{"compound": "UIr₃B₂", "space_group": "P6/mmm", "method": "PET-OMat-S (machine-learned potential)", "lowest q = 0 optical phonon frequency ν_opt (minus sign if imaginary) [cm-1]": 62.89}
{"compound": "Pd₃Se₂", "space_group": "R32", "system": "at 5 gigapascals", "method": "DFT (PBEsol)", "lowest q = 0 optical phonon frequency ν_opt (minus sign if imaginary) [cm-1]": 128.2}
{"compound": "Mo₃Co₃Al₂", "space_group": "R32", "system": "at 12 gigapascals", "method": "PET-OMat-S (machine-learned potential)", "lowest q = 0 optical phonon frequency ν_opt (minus sign if imaginary) [cm-1]": 57.65}
{"compound": "InGa3Te2S2", "space_group": "P3m1", "method": "r2SCAN+D3(BJ)", "lowest q = 0 optical phonon frequency ν_opt (minus sign if imaginary) [cm-1]": 19.82}
{"compound": "B₄AlN₂As₃", "space_group": "R3m", "method": "PET-OMAD-S (machine-learned potential)", "lowest q = 0 optical phonon frequency ν_opt (minus sign if imaginary) [cm-1]": 45.47}
{"compound": "ordered In₀.₆Ga₀.₄As₀.₈Sb₀.₂", "space_group": "R3m", "method": "r2SCAN meta-GGA", "lowest q = 0 optical phonon frequency ν_opt (minus sign if imaginary) [cm-1]": 29.65, "Tr(κL)/3 at room temperature [W/m-K]": 8.917, "basal-plane (⊥ c) lattice thermal conductivity at room temperature [W/m-K]": 10.39, "average κL at room temperature (isotopically pure) [W/m-K]": 8.965}
{"compound": "TaPd₂", "space_group": "Immm", "system": "(001) in-plane biaxial strain of +2.4%", "method": "HSE06 hybrid DFT", "lowest q = 0 optical phonon frequency ν_opt (minus sign if imaginary) [cm-1]": 110.0}
{"compound": "RuSiO₄", "space_group": "Cmmm", "method": "BEEF-vdW", "lowest q = 0 optical phonon frequency ν_opt (minus sign if imaginary) [cm-1]": 123.6}
{"compound": "CrMoNi₈", "space_group": "P4/m", "method": "r2SCAN meta-GGA", "lowest q = 0 optical phonon frequency ν_opt (minus sign if imaginary) [cm-1]": 158.1}
{"compound": "Nb₂V₄N₃", "space_group": "C2", "method": "r2SCAN meta-GGA", "lowest q = 0 optical phonon frequency ν_opt (minus sign if imaginary) [cm-1]": 164.5}
{"compound": "Li₂AuBr", "space_group": "Fm3̄m", "method": "vdW-DF-cx", "lowest q = 0 optical phonon frequency ν_opt (minus sign if imaginary) [cm-1]": 77.80}
{"compound": "TeS", "space_group": "P1", "system": "(001)-plane biaxial strain: -3%, cell clamped out of plane", "method": "DFT (PBEsol)", "lowest q = 0 optical phonon frequency ν_opt (minus sign if imaginary) [cm-1]": 42.61}
{"compound": "CdHg2SnTe4", "space_group": "I-4", "system": "on the lattice of CdHg2ZnTe4", "method": "DFT (PBEsol)", "lowest q = 0 optical phonon frequency ν_opt (minus sign if imaginary) [cm-1]": -40.07}
{"compound": "ordered NbSe₀.₇₅S₁.₂₅", "space_group": "P3m1", "method": "rVV10", "lowest q = 0 optical phonon frequency ν_opt (minus sign if imaginary) [cm-1]": 108.8}
{"compound": "GaB₅N₄P₂", "space_group": "P6̄m2", "method": "rVV10", "lowest q = 0 optical phonon frequency ν_opt (minus sign if imaginary) [cm-1]": -211.4}
{"compound": "Mg₂Al₂Te₄Se", "space_group": "P3̄m1", "system": "uniaxial strain ε = +1% along [11̄00]", "method": "r2SCAN+D3(BJ)", "lowest q = 0 optical phonon frequency ν_opt (minus sign if imaginary) [cm-1]": 28.46}